crystal & symmetry & theory & result \\
\hline
Co₃SrBa₂O₆ & C2, No. 5 & PET-OMat-S (machine-learned potential) & cell volume 404.2 Å³; number of formula units Z 2; volume per atom 16.84 Å³ \\
MgMoRuIr & F-43m & r²SCAN & cell volume 235.4 Å³; number of formula units Z 4 \\
Zn₄Te₂SeS & I-42m, No. 121 & HSE06+D3 & cell volume 383.2 Å³; number of formula units Z 2 \\
Sc4FeBi & C2/c & r²SCAN & cell volume 549.1 Å³; number of formula units Z 4 \\
MoSI & F-43m, No. 216 & r2SCAN+rVV10 & cell volume 1120 Å³; number of atoms in the cell 48 \\
Bi2Sn2Te5 & P-3m1 & HSE & cell volume 312.1 Å³; number of atoms in the cell 9; volume per atom 34.68 Å³ \\
In₂Zn₂S₂Se₃ & P-3m1, No. 164 & LDA & cell volume 198.3 Å³; number of formula units Z 1 \\
Ga₆InN₄Sb₃ & Cm, No. 8 & r²SCAN & cell volume (Z = 2) 513.1 Å³ \\